Computed values

| Formula | Space group | System | Functional | Result | experiment |
|---|---|---|---|---|---|
| Cu2GeTe3 | Cc | - | r2SCAN+rVV10 | density 6.11 g cm⁻³; formation energy ΔEcp relative to the most competing phases 15 meV atom⁻¹; atomization energy per atom 3.40 eV per atom | Cu2GeTe3 (diamond type): density = 6.11 g/cm³ (calculated from lattice constant, X-ray) |
| L12 zirconium trialuminide | - | He_i center | r2SCAN | binding energy of an extra helium atom to the host lattice -2.66 eV; volume occupied by a single inserted He atom 8.3 Å³; change in total magnetic moment of the cell on adding one He atom 0.00 Bohr magnetons | - |
| SmOF (samarium oxyfluoride) | P6_3mc, No. 186 | - | vdW-DF-cx | volume 13.3 Å^3/atom | - |
| BaIn2Te4 | Cccm, No. 66 | - | r2SCAN+rVV10 | bulk modulus B0 24 GPa | - |
| Bi2Te2Se | R-3m, No. 166 | sheet, 2-layer | PBE+D3(BJ) | energy of cleavage 0.44 J/m2 | - |
| rutile-type iridium oxide | - | at 1.5 GPa | r2SCAN | near-Fermi-level density of states (DOS, window half-width ≈ 0.2 eV) 0.469 states/eV per atom; directionally averaged bare plasma frequency 3.942 eV; Drude plasma frequency for light polarized in the basal plane 4.271 eV; intraband plasma energy for polarisation parallel to the c axis 3.182 eV; directionally averaged resistivity–mean free path product 11.91 10⁻¹⁶ Ω m²; ρ0λ within the basal plane 10.56 10⁻¹⁶ Ω m² | - |
| SrLaFe2O6 | R-3, No. 148 | - | r2SCAN+U | volume 11.8 Å^3/atom | - |
| CuMn2F6 | P21/c | - | r2SCAN | maximal altermagnetic spin-splitting energy 0.31 eV; mean altermagnetic spin-splitting energy ⟨ΔE⟩ 0.043 eV; altermagnetic (AM) stabilisation energy ΔE = min(E_non-AM) − min(EAM) 2.1 meV per magnetic atom | - |